orthorhombic ordered PbZnS1.5Te0.5 [No. 38] | r2SCAN meta-GGA | cell volume per atom 28 Å³ per atom
CaLaZnNbO6 [P1] | SevenNet-0 (machine-learned potential) | bulk elastic modulus 132 GPa
2H-NbS2 [P63/mmc], Y substituting for Nb, 1 in 8 | mBEEF (remark: doubtful: the cells may differ in a second way, such as a distortion that only some of them made, so their differences needn't come from the stated change) | density of electronic states g(E) within roughly 0.4 eV on either side of the Fermi level 0.491 states/eV per atom
trigonal Sn2FeSr3O9 [No. 164] | r²SCAN+U | N(EF) 0.068 per eV per atom
tetragonal FeCr9B6 [No. 87] | r2SCAN meta-GGA | iron electric field gradient (Vzz) 3.86 ×10²¹ V/m² | asymmetry parameter of the electric field gradient at Fe 0.00
tetragonal ordered Mg1.5Zn0.5Pd [No. 123] | r2SCAN meta-GGA | palladium electric field gradient (Vzz) 1.04 ×10²¹ V/m² | asymmetry parameter of the electric field gradient at Pd 0.00 | absolute value of eQV_zz/h at the palladium nucleus 16.7 MHz | highest Pd NQR frequency 5.00 MHz | zinc electric field gradient (Vzz) 0.29 ×10²¹ V/m² | asymmetry parameter of the electric field gradient at Zn 0.00
Cd2ZnTe2Se [Cmc21], Se vacancy, in the growth that favours it most | r²SCAN+rVV10 with HSE06 band edges | E_f(q = +2, EF = E_VBM) 0.31 eV | E_f(q = +1, EF = E_VBM) 1.22 eV | E_f(q = 0, EF = E_VBM) 1.34 eV | E_f(q = -1, EF = E_VBM) 3.23 eV | E_f(q = -2, EF = E_VBM) 4.85 eV
rhombohedral In7S10 [No. 155] | r²SCAN+rVV10 | Pugh ratio (K/G) 1.57 | longitudinal wave velocity 3.07 km s⁻¹ | speed of sound (transverse waves) 1.80 km s⁻¹ | mean sound velocity vm 2.00 km s⁻¹ | ΘD 200 K | κL,min 0.42 W/(m·K)